First-principles data

Al$_2$CoNi [P4/mmm] | MACE-MPA-0 (machine-learned potential) | cell volume V 47.21 Å³ | number of formula units Z 1
AuGaZr [P6$_3$mc] | r²SCAN | cell volume V (Z = 2) 111.5 Å³
B1 cadmium(II) oxide | PBEsol | cell volume V 104.3 Å³ | number of atoms in the cell 8
Cu$_4$Zn$_3$ [Immm] | r²SCAN | cell volume V 172.2 Å³ | number of atoms in the cell 14
Al$_2$As$_3$In$_3$P$_2$ [R3m] | PET-OMat-S (machine-learned potential) | cell volume V (hexagonal axes, 30 atoms) 775.4 Å³ | volume per atom 25.85 Å³
AsBrCaCd [P-6m2] | PBE+D3(BJ) | cell volume V (Z = 1) 122.9 Å³
PaHfRu2 [Fm-3m] | r²SCAN | cell volume V (16 atoms) 296.2 Å³ | volume per atom 18.51 Å³
Ca$_5$Ir$_2$N$_6$ [I4/mmm] | r²SCAN | cell volume V (26 atoms) 403.0 Å³
Al$_3$O$_6$Ti [R3] | PBEsol | cell volume V (hexagonal axes, 30 atoms) 274.3 Å³ | volume per atom 9.142 Å³
KNaTl2Br4 [P2/m] | PBEsol | cell volume V 264.8 Å³ | number of formula units Z 1 | volume per atom 33.10 Å³
BaN$_2$SrZn [I4mm] | SevenNet-l3i5 (machine-learned potential) | cell volume V 214.7 Å³ | number of formula units Z 2
TiTaCrB6 [P-6m2] | r²SCAN | cell volume V (Z = 1) 76.95 Å³ | volume per atom 8.550 Å³
VAs$_2$ (vanadium diarsenide) [P6$_4$22] | HSE06 | cell volume V (9 atoms) 134.7 Å³ | volume per atom 14.96 Å³
BaF$_6$Te [C2/m] | r²SCAN | cell volume V (Z = 2) 406.7 Å³
Al$_7$Mo [P2/m] | BEEF-vdW | cell volume V 127.1 Å³ | number of atoms in the cell 8
LaH(CN2) [P21/m] | r²SCAN+rVV10 | cell volume V (10 atoms) 129.5 Å³
Be$_2$H$_2$O$_{12}$S$_3$ [C2] | PBE | cell volume V (Z = 2) 522.5 Å³ | volume per atom 13.75 Å³
CdS$_4$Zn$_3$ [Amm2] | PBE | cell volume V 344.7 Å³ | number of atoms in the cell 16
Mo2Sn30Ge15Si15Bi2 [P1] | r²SCAN | cell volume V 1824 Å³ | number of formula units Z 1 | volume per atom 28.50 Å³
AsCuGe$_2$Sb$_2$ [Cm] | HSE06 | cell volume V (Z = 2) 308.7 Å³
As1 Cu1 Ga2 Te2 [I-4m2] | r²SCAN | cell volume V 308.8 Å³ | number of formula units Z 2
C$_7$H$_6$AgI$_2$NS [P2$_1$/c] | r²SCAN+rVV10 | cell volume V 1074 Å³ | number of atoms in the cell 72
AcGa$_2$Ru [Cmcm] | r²SCAN | cell volume V 354.4 Å³ | number of formula units Z 4 | volume per atom 22.15 Å³
GeSb$_2$SeTe$_3$ [Cm] | rev-vdW-DF2 | cell volume V 836.5 Å³ | number of atoms in the cell 28 | volume per atom 29.88 Å³